DFT results

- intermetallic Mg₃Rh₃In₂ (Pmmm, no. 47): DFT (r2SCAN) absorption cross section per unit volume of a small sphere in water from 400 to 700 nm 23 μm²/μm³, absorption cross section per unit volume of a small sphere in water from 700 to 1350 nm 6.3 μm²/μm³
- Sc₂Mg₂Ag₂AuZn (P-4m2, no. 115): DFT (r2SCAN) absorption cross section per unit volume of a small sphere in water from 400 to 700 nm 28 μm²/μm³, absorption cross section per unit volume of a small sphere in water from 700 to 1350 nm 5.2 μm²/μm³